Calculated properties

Task: estimate the r2SCAN+rVV10 result for triclinic C16H20MnN6O8 [P-1, #2].
Answer: energy above the convex hull 173 meV per atom, cohesive energy per atom 4.86 eV per atom and volumetric mass density 1.83 g/cm^3

Task: estimate the r2SCAN+rVV10 result for rhombohedral Sr2PtGa [R3m, #160].
Answer: hyperbolic window width 0.00 eV and average interband dielectric loss factor ε″ over the 800–2500 nm band 19

Task: estimate the r2SCAN with HSE06 band edges result for a V_Sb center in cubic Ba4Sb6O19 [I23, #197].
Answer: (−/3−) charge transition level above the VBM 1.68 eV, (−/3−) charge transition level below the CBM 1.10 eV, (4−/5−) charge transition level above the VBM 2.63 eV and (4−/5−) charge transition level below the CBM 0.15 eV

Q: What does r2SCAN give for LiGa(SeO3)2 [I-42d] (at 300 K)?
A: The a-axis κph within one 100 nm crystallite is 2.1 W/m-K, the κL along b in a single 100 nm grain is 2.1 W/m-K and the lattice thermal conductivity along the c axis within a single 100 nm grain is 3.0 W/m-K.

Q: What does r2SCAN give for tetragonal LiAcAsH [P4/nmm, #129]?
A: The splitting of the top two valence bands is 0.20 eV.

Task: estimate the r2SCAN+U result for gillardite (Cu3Ni(OH)6Cl2).
Answer: energy separation to the next valence band of the same spin 0.01 eV

Q: What does r2SCAN give for cubic Ca2CuGa [Fm-3m, #225]?
A: The lowest optical phonon frequency at Γ (imaginary shown as negative) is 62.93 cm-1, the e-ph coupling constant is 0.626 and the mean free path le of conduction electrons at 300 K is 4.560 nm.

Q: What does r2SCAN+rVV10 give for a-Se0.43Ge0.34Te0.23 (remark: a learned potential made the glass)?
A: The high-frequency dielectric constant ε∞ is 9.29 and the static dielectric constant is 14.5.